Simulation summary

formula; space group; system; functional; remark; result
rhombohedral VHSe₂; R3m; -; r2SCAN+rVV10; -; "energy above hull 30 meV/atom; cohesive energy 3.78 eV/atom; density 5.77 g/cm³"
trigonal BiAuSe; P3m1; -; r2SCAN+rVV10; -; resistivity times mean free path along worst axis 24.9 ×10⁻¹⁶ Ω m²
MnGa2Se4; I-4; -; r2SCAN and PBEsol+U; -; "largest longitudinal e 0.07 C/m²; largest longitudinal d 1.3 pC/N; largest shear d 4.3 pC/N; size of hydrostatic d 0.0 pC/N; largest longitudinal g 14.1 mV m/N; largest thickness coupling k2 0.1 %"
cubic ZnTe; F-43m; Al–N complex (Al_Zn–N_Te); HSE06; -; "binding energy (positive if they attract) (Fermi level at the valence band's top) 0.89 eV; binding energy (positive if they attract) (Fermi level at mid-gap) 0.89 eV; binding energy (positive if they attract) (Fermi level at the conduction band's bottom) 0.89 eV; binding energy (positive if they attract) (between neutral defects) 3.13 eV"
rhombohedral Ti₄Zr₂C₅; R-3m; neutral Zr antisite on the Ti site (Zr_Ti) (site 1 of 2), 33-atom simulation cell; MGGAC; -; density of states within about 0.4 eV of the Fermi level 0.448 states/eV per atom
Ag2Au9Ga; P4/mmm; -; r2SCAN; -; "states at the Fermi level per eV per atom of its element (Ag 4d) 0.034; states at the Fermi level per eV per atom of its element (Au 5d) 0.099; states at the Fermi level per eV per atom of its element (Ga 4s) 0.16; states at the Fermi level per eV per atom of its element (Ga 4p) 0.45"
triclinic Co₃OF₅; P-1; -; r2SCAN+U; -; "bulk over shear modulus 3.03; longitudinal sound speed 6.12 km/s; transverse sound speed 2.93 km/s; mean sound speed 3.29 km/s; Debye temperature 437 K; minimum lattice thermal conductivity 1.3 W/(m K)"
tetragonal TiAl₃ (001) on an orthorhombic La₃TaO₇ (001) substrate, lattice match 2; -; -; r2SCAN+rVV10; this method failed a lab check: work of separation; work of separation 1.96 J/m²